{"formula": "CaBiFe2O6", "sg": "I4mm", "xc": "r2SCAN+U", "energy above the hull (EAH) [meV per atom]": 90, "total DOS at the Fermi energy [per eV per atom]": 0.07, "bare linear specific-heat coefficient γb [mJ/(mol K²)]": 1.7, "volumetric mass density [g/cc]": 6.43, "spin-orbit-corrected formation energy per atom [eV/atom]": -1.767}